First-principles data

TaNbAsP3 [Cm] by SOGGA => unit cell volume 191.3 Å³, number of atoms in the cell 12
thortveitite-type Sc2Si2O7 by DFT-r2SCAN => unit cell volume 254.5 Å³, number of formula units Z 2, volume per atom 11.57 Å³
AuSH [P-1, no. 2] by rev-vdW-DF2 => unit cell volume (6 atoms) 117.9 Å³
SrMgCu2Hg2 [P-3m1, no. 164] by DFT-r2SCAN => unit cell volume (6 atoms) 129.7 Å³
CdPtCl6 [P-31c, no. 163] by r2SCAN+rVV10 => unit cell volume (16 atoms) 396.2 Å³
Cu3SiTe4 [I-42m, no. 121] by DFT-r2SCAN => unit cell volume 410.2 Å³, number of atoms in the cell 16
CaZn2PBr3 [Pm, no. 6] by DFT (LDA) => unit cell volume 178.0 Å³, number of atoms in the cell 7
L21 YPd2In by DFT-PBEsol => unit cell volume (16 atoms) 299.7 Å³, volume per atom 18.73 Å³
HfTi2NiSi4 [Pm, no. 6] by MACE-MPA-0 (machine-learned potential) => unit cell volume (Z = 1) 117.0 Å³
L12 YAl3 [Pm-3m, no. 221] by DFT-PBEsol => unit cell volume (4 atoms) 75.17 Å³, volume per atom 18.79 Å³
HfV8Mo3 [P3m1, no. 156] by DFT-PBEsol => unit cell volume (12 atoms) 171.6 Å³, volume per atom 14.30 Å³
CsLaZnTe3 [Cmcm, no. 63] by r2SCAN+rVV10 => unit cell volume 916.6 Å³, number of atoms in the cell 24
CdS [P6_3mc, no. 186] by Stillinger-Weber (force field) => unit cell volume 397.3 Å³, number of atoms in the cell 16
FeSn8 [P-62m, no. 189] by PET-OMat-S (machine-learned potential) => unit cell volume 229.0 Å³, number of atoms in the cell 9, volume per atom 25.45 Å³
Zr2Ni2Sn [Cmmm] by rev-vdW-DF2 => unit cell volume (Z = 2) 175.1 Å³
SnVO3F [Pmn2_1, no. 31] by r2SCAN+rVV10 => unit cell volume (Z = 4) 274.3 Å³
rock-salt SnSb [Fm-3m] by DFT-PBEsol => unit cell volume 225.8 Å³, number of formula units Z 4
InSiS3 [C2/m] by HSE06+D3(BJ) => unit cell volume (20 atoms) 420.3 Å³
PbFCl-type CaHCl [P4/nmm, no. 129] by DFT-r2SCAN => unit cell volume 100.1 Å³, number of atoms in the cell 6
Cr5Si [P-3m1, no. 164] by MACE-MPA-0 (machine-learned potential) => unit cell volume (6 atoms) 68.92 Å³, volume per atom 11.49 Å³
FeNi2O4 [Fd-3m, no. 227] by DFT-PBEsol (remark: doubtful) => unit cell volume (56 atoms) 514.0 Å³
ScBN2 [R3m, no. 160] by PET-OMat-S (machine-learned potential) => unit cell volume (hexagonal axes, Z = 3) 122.3 Å³
LuIn2AuO6 [P-1, no. 2] by vdW-DF-cx => unit cell volume 129.0 Å³, number of formula units Z 1
TiTaV2O6 [P1, no. 1] by r2SCAN+U => unit cell volume 110.4 Å³, number of atoms in the cell 10